Simulation summary

ZnGa2GeN4 in I-42m, temperature: 300; HSE06; lattice thermal conductivity along the most conductive direction at 300 K from the Boltzmann transport equation with HSE06 89.98 W m-1 K-1; average isotopically pure lattice thermal conductivity at 300 K (BTE, HSE06) 97.58 W m-1 K-1; four-phonon scattering rate normalized to the total rate for heat-carrying phonons at 300 K (BTE at the HSE06 level) 3.0 %; Λ$_{50}$ at 300 K (phonon BTE, HSE06) 331.1 nm; κ$_{ph}$(300 K) along a from HSE06 Boltzmann transport calculations 86.54 W m-1 K-1; κ$_{L}$ along b at 300 K (BTE, HSE06) 86.54 W m-1 K-1